Formula; Space group; Method; Remark; Total energy with respect to the F-43m-ordered phase [meV per atom]
TaRuCoGa; P4/nmm, tetragonal; HSE; doubtful: it includes the strain energy of another functional's geometry; 114.8